rhombohedral intermetallic MgZr2Rh4Zn (R-3m)
functional: r²SCAN
atomic volume: 16 A^3/atom